Computed values

| Crystal | Functional | Remark | Result |
|---|---|---|---|
| magnesium fluoride (110)/nickel bromide (0001) interface, coincidence cell 2 | r²SCAN+rVV10 | - | interfacial work of separation 0.220 J/m^2; shortest distance across the interface 3.04 angstrom; interface dipole Δ 0.0275 eV |
| niobium(110)/cubic lanthanum oxide (110) interface | r²SCAN+rVV10 | this method failed a lab check: work of separation | interfacial work of separation 1.43 J/m^2 |
| MgAs$_{4}$(100)/tin monoxide (001) interface | r²SCAN+rVV10 | - | interfacial work of separation 0.26 J/m^2; shortest distance across the interface 2.91 angstrom; interface dipole Δ 0.45 eV |
| potassium hexachloroplatinate (100)/tin dioxide (100) interface, coincidence cell 2 | r²SCAN+rVV10 | - | interfacial work of separation 0.258 J/m^2; shortest distance across the interface 2.59 angstrom; interface dipole Δ -0.993 eV |
| AlInN$_{2}$(010) [wurtzite (10-10)]/magnesium dititanate (110) interface | r²SCAN+rVV10 | - | interfacial work of separation 2.19 J/m^2; shortest distance across the interface 2.03 angstrom; interface dipole Δ -0.288 eV |
| I-43d Y2C3(100) on Fm-3m BaO(100) | r²SCAN+rVV10 | this method failed a lab check: work of separation | interfacial work of separation 0.937 J/m^2 |
| tetragonal hafnium oxide (001)/lutetium nitride (100) interface | r²SCAN+rVV10 | - | interfacial work of separation 1.50 J/m^2; shortest distance across the interface 2.09 angstrom; interface dipole Δ 1.13 eV |
| magnesium antimonide (10$\bar{1}$1)/praseodymium oxytelluride (103) interface | r²SCAN+rVV10 | - | interfacial work of separation 1.11 J/m^2; shortest distance across the interface 1.95 angstrom; interface dipole Δ 0.45 eV |
| copper germanium sulfide (010)/calcium titanate (100) interface | r²SCAN+rVV10 | - | interfacial work of separation 1.10 J/m^2; shortest distance across the interface 1.84 angstrom; interface dipole Δ 1.37 eV |
| nickel monoaluminide (111)/bismuth germanate (110) interface | r²SCAN+rVV10 | this method failed a lab check: work of separation | interfacial work of separation 2.40 J/m^2 |
| zinc selenide (110)/germanium(110) interface | r²SCAN+rVV10 | - | interfacial work of separation 1.53 J/m^2; minimum film–substrate interatomic distance 2.40 angstrom; interface dipole Δ -0.10 eV |
| lead sulfide (100)/nickel oxide (100) interface | r²SCAN+rVV10 | - | interfacial work of separation 0.97 J/m^2; shortest distance across the interface 2.62 angstrom; interface dipole Δ -0.75 eV |